Calculated properties

LaZr3N5 [No. 146] by DFT-r2SCAN -> volume 13.1 Å³ per atom
La2CoCu2 [C2/m] by DFT-r2SCAN -> energy of formation -0.05 eV per atom
MgTiIrZn [No. 216] by DFT (LDA) -> density of states within about 0.4 eV of the Fermi level 0.642 states/eV per atom, shear modulus (Hill average) 52.74 GPa, Young's modulus (Hill average) 142.4 GPa, elastic constant C11 191.9 GPa, elastic constant C12 142.0 GPa, elastic constant C44 86.56 GPa
NiI2F2 [No. 65] by r2SCAN+U+rVV10 -> mean Bader basin volume (Ni) 10.4 Å³, mean Bader basin volume (I) 30.6 Å³, mean Bader basin volume (F) 13.2 Å³